Computed values

r2SCAN + SOC predicts that ordered Ge₀.₄₃₇₅Si₀.₅₆₂₅ (No. 1) (remark: The undoped crystal's own electrons and holes change the coefficient by 10 μV/K or more up to 10¹⁹ per cm³ at 900 K, and the second set's often at heavier doping and lower temperature too. Those values hang on the gap, and on giving electrons and holes the same relaxation time. r2SCAN usually makes a gap too narrow. HSE06 gives these bands a gap of 1.00 eV) has a undoped conductivity over relaxation time (600 K) of 0.012 ×10¹⁸ per Ω m s and a undoped conductivity over relaxation time (900 K) of 0.22 ×10¹⁸ per Ω m s.
HSE06 + SOC gives Li2PtH2 (Immm) a undoped conductivity over relaxation time (300 K) of 370 ×10¹⁸ per Ω m s, a undoped conductivity over relaxation time (600 K) of 370 ×10¹⁸ per Ω m s and a undoped conductivity over relaxation time (900 K) of 370 ×10¹⁸ per Ω m s.
HSE06 + SOC predicts that CdCu₂SeSnTe₃ (No. 8) has a undoped conductivity over relaxation time (third, 300 K) of 4.9e-05 ×10¹⁸ per Ω m s, a undoped conductivity over relaxation time (third, 600 K) of 0.021 ×10¹⁸ per Ω m s and a undoped conductivity over relaxation time (third, 900 K) of 0.21 ×10¹⁸ per Ω m s.
HSE06 + SOC predicts that AgCd2AlTe4 (I-42m) has a undoped conductivity over relaxation time (900 K) of 0.00019 ×10¹⁸ per Ω m s.
HSE06 gives KNdTe₂ (No. 166) a undoped conductivity over relaxation time (a, 900 K) of 0.00013 ×10¹⁸ per Ω m s and a undoped conductivity over relaxation time (c, 900 K) of 4.4e-05 ×10¹⁸ per Ω m s.
r2SCAN + SOC gives Zn2Sn2Sb3P (C2) (remark: The undoped crystal's own electrons and holes change the coefficient by 10 μV/K or more up to 10¹⁹ per cm³ at 600 K and up to 10¹⁹ at 900 K, and the second set's often at heavier doping and lower temperature too. Those values, of which some even have their sign reversed, hang on the gap, and on giving electrons and holes the same relaxation time. r2SCAN usually makes a gap too narrow. HSE06 gives these bands a gap of 0.55 eV) a undoped conductivity over relaxation time (300 K) of 0.015 ×10¹⁸ per Ω m s, a undoped conductivity over relaxation time (600 K) of 0.37 ×10¹⁸ per Ω m s and a undoped conductivity over relaxation time (900 K) of 1.5 ×10¹⁸ per Ω m s.
r2SCAN + SOC predicts that Bi₂FInS₄ (No. 12) has a undoped conductivity over relaxation time (best conducting, 900 K) of 0.00037 ×10¹⁸ per Ω m s, a undoped conductivity over relaxation time (second, 900 K) of 0.00026 ×10¹⁸ per Ω m s and a undoped conductivity over relaxation time (third, 900 K) of 0.00012 ×10¹⁸ per Ω m s.
r2SCAN + SOC gives Au3ScO6 (P-1) (remark: The undoped crystal's own electrons and holes change the coefficient by 10 μV/K or more up to 10¹⁸ per cm³ at 900 K, and the second set's often at heavier doping and lower temperature too. Those values hang on the gap, and on giving electrons and holes the same relaxation time. r2SCAN usually makes a gap too narrow. HSE06 gives these bands a gap of 2.52 eV) a undoped conductivity over relaxation time (best conducting, 600 K) of 0.00013 ×10¹⁸ per Ω m s, a undoped conductivity over relaxation time (best conducting, 900 K) of 0.014 ×10¹⁸ per Ω m s, a undoped conductivity over relaxation time (second, 600 K) of 5.5e-05 ×10¹⁸ per Ω m s, a undoped conductivity over relaxation time (second, 900 K) of 0.0052 ×10¹⁸ per Ω m s, a undoped conductivity over relaxation time (third, 600 K) of 2.4e-05 ×10¹⁸ per Ω m s and a undoped conductivity over relaxation time (third, 900 K) of 0.0020 ×10¹⁸ per Ω m s.
r2SCAN + SOC gives ordered GeTe₀.₂₅Se₀.₇₅ (No. 31) (remark: The undoped crystal's own electrons and holes change the coefficient by 10 μV/K or more up to 10¹⁸ per cm³ at 600 K and up to 10¹⁹ at 900 K, and the second set's often at heavier doping and lower temperature too. Those values hang on the gap, and on giving electrons and holes the same relaxation time. r2SCAN usually makes a gap too narrow. HSE06 gives these bands a gap of 0.81 eV) a undoped conductivity over relaxation time (c, 300 K) of 5.2e-06 ×10¹⁸ per Ω m s, a undoped conductivity over relaxation time (c, 600 K) of 0.0087 ×10¹⁸ per Ω m s and a undoped conductivity over relaxation time (c, 900 K) of 0.16 ×10¹⁸ per Ω m s.
r2SCAN + SOC predicts that AuBa₂N (No. 166) (remark: The undoped crystal's own electrons and holes change the coefficient by 10 μV/K or more up to 10¹⁸ per cm³ at 600 K and up to 10¹⁹ at 900 K, and the second set's often at heavier doping and lower temperature too. Those values, of which some even have their sign reversed, hang on the gap, and on giving electrons and holes the same relaxation time. r2SCAN usually makes a gap too narrow. HSE06 gives these bands a gap of 0.93 eV) has a undoped conductivity over relaxation time (a, 600 K) of 0.034 ×10¹⁸ per Ω m s, a undoped conductivity over relaxation time (a, 900 K) of 0.50 ×10¹⁸ per Ω m s, a undoped conductivity over relaxation time (c, 600 K) of 0.029 ×10¹⁸ per Ω m s and a undoped conductivity over relaxation time (c, 900 K) of 0.41 ×10¹⁸ per Ω m s.
HSE06 + SOC gives ordered AlSb₀.₅P₀.₅ (No. 122) a undoped conductivity over relaxation time (900 K) of 0.00020 ×10¹⁸ per Ω m s.
r2SCAN + SOC predicts that cadmium(II) sulfide (No. 186) has a undoped conductivity over relaxation time (900 K) of 0.00031 ×10¹⁸ per Ω m s.
r2SCAN + SOC gives Au₅O₂Rb₇ (No. 71) (remark: The undoped crystal's own electrons and holes change the coefficient by 10 μV/K or more up to 10¹⁸ per cm³ at 600 K and up to 10²⁰ at 900 K, and the second set's often at heavier doping and lower temperature too. Those values, of which some even have their sign reversed, hang on the gap, and on giving electrons and holes the same relaxation time. r2SCAN usually makes a gap too narrow) a undoped conductivity over relaxation time (a, 600 K) of 0.0075 ×10¹⁸ per Ω m s, a undoped conductivity over relaxation time (a, 900 K) of 0.13 ×10¹⁸ per Ω m s, a undoped conductivity over relaxation time (b, 600 K) of 0.015 ×10¹⁸ per Ω m s, a undoped conductivity over relaxation time (b, 900 K) of 0.24 ×10¹⁸ per Ω m s, a undoped conductivity over relaxation time (c, 600 K) of 0.0058 ×10¹⁸ per Ω m s and a undoped conductivity over relaxation time (c, 900 K) of 0.091 ×10¹⁸ per Ω m s.
r2SCAN + SOC gives palladium monoselenide (No. 84) (remark: The undoped crystal's own electrons and holes change the coefficient by 10 μV/K or more up to 10²⁰ per cm³ at 300 K, up to 10²¹ at 600 K and up to 10²¹ at 900 K, and the second set's often at heavier doping and lower temperature too. Those values, of which some even have their sign reversed, hang on the overlap, and on giving electrons and holes the same relaxation time. r2SCAN can close a real gap. HSE06 gives these bands a gap of 0.29 eV) a undoped conductivity over relaxation time (300 K) of 5.4 ×10¹⁸ per Ω m s, a undoped conductivity over relaxation time (600 K) of 8.3 ×10¹⁸ per Ω m s and a undoped conductivity over relaxation time (900 K) of 12 ×10¹⁸ per Ω m s.
r2SCAN + SOC gives SnYZn (No. 194) (remark: The undoped crystal's own electrons and holes change the coefficient by 10 μV/K or more up to 10²¹ per cm³ at 300 K, up to 10²¹ at 600 K and up to 10²¹ at 900 K, and the second set's often at heavier doping and lower temperature too. Those values, of which some even have their sign reversed, hang on the overlap, and on giving electrons and holes the same relaxation time. r2SCAN can close a real gap. HSE06 gives these bands no gap) a undoped conductivity over relaxation time (a, 300 K) of 120 ×10¹⁸ per Ω m s, a undoped conductivity over relaxation time (a, 600 K) of 120 ×10¹⁸ per Ω m s, a undoped conductivity over relaxation time (a, 900 K) of 120 ×10¹⁸ per Ω m s, a undoped conductivity over relaxation time (c, 300 K) of 57 ×10¹⁸ per Ω m s and a undoped conductivity over relaxation time (c, 900 K) of 58 ×10¹⁸ per Ω m s.
r2SCAN + SOC gives CuPt-ordered In₀.₅Ga₀.₅As (No. 160) (remark: The undoped crystal's own electrons and holes change the coefficient by 10 μV/K or more up to 10¹⁸ per cm³ at 300 K, up to 10¹⁹ at 600 K and up to 10¹⁹ at 900 K, and the second set's often at heavier doping and lower temperature too. Those values, of which some even have their sign reversed, hang on the gap, and on giving electrons and holes the same relaxation time. r2SCAN usually makes a gap too narrow. HSE06 gives these bands a gap of 0.38 eV) a undoped conductivity over relaxation time (300 K) of 0.11 ×10¹⁸ per Ω m s, a undoped conductivity over relaxation time (600 K) of 0.62 ×10¹⁸ per Ω m s and a undoped conductivity over relaxation time (900 K) of 1.5 ×10¹⁸ per Ω m s.
HSE06 + SOC predicts that GeSi7 (P-43m) has a undoped conductivity over relaxation time (600 K) of 0.00055 ×10¹⁸ per Ω m s and a undoped conductivity over relaxation time (900 K) of 0.025 ×10¹⁸ per Ω m s.
r2SCAN + SOC gives CuNaTe (No. 129) a undoped conductivity over relaxation time (600 K) of 9e-05 ×10¹⁸ per Ω m s and a undoped conductivity over relaxation time (900 K) of 0.0059 ×10¹⁸ per Ω m s.
HSE06 + SOC predicts that CaCd₂Sb₂ (No. 164) has a undoped conductivity over relaxation time (300 K) of 2.2e-05 ×10¹⁸ per Ω m s, a undoped conductivity over relaxation time (600 K) of 0.019 ×10¹⁸ per Ω m s and a undoped conductivity over relaxation time (900 K) of 0.25 ×10¹⁸ per Ω m s.